Computed values

Task: estimate the r2SCAN+rVV10 result for TiSn₂S₄Se₂ in No. 12.
Answer: unit cell volume (Z = 2) 416.1 Å³